Simulation summary

With r²SCAN, we obtain for CuAuAl2O4 (P-6m2) (at 600 K) a grain-interior phonon thermal conductivity parallel to a at 100 nm grain size of 14 W/m·K, an intragrain lattice thermal conductivity along b for a grain size of 100 nm of 14 W/m·K and a phonon thermal conductivity in the c direction inside one 100 nm grain of 5.2 W/m·K.